Calculated properties

r2SCAN predicts that CaAg4In6 (I-42m, tetragonal) has a mean Bader charge on calcium atoms of 1.40 e, a mean Bader charge on silver atoms of -0.53 e and a mean Bader charge on indium atoms of 0.12 e.